First-principles data

crystal; space group; functional; result
hexagonal Ti2TaAlC2; P63/mmc; r2SCAN; C 2p-band center vs. EF (occupied states) -4.21 eV
Ag6ThBr12; R-3; r2SCAN+rVV10; Br 4p-band center vs. EF (occupied states) -2.56 eV
monoclinic Y6BiP3Se2; C2/m; r2SCAN; "P 3p-band center vs. EF (occupied states) -3.32 eV; Se 4p electron count per atom (filled states) 4.7; Se 4p-band center vs. EF (occupied states) -4.52 eV"
orthorhombic MnInZrTe3; Cmcm; r2SCAN+rVV10; "Zr 4d-band center vs. EF (occupied states) -2.66 eV; Te 5s electron count per atom (filled states) 1.8; Te 5s-band center vs. EF (occupied states) -11.71 eV; Te 5p electron count per atom (filled states) 4.5; Te 5p-band center vs. EF (occupied states) -3.29 eV"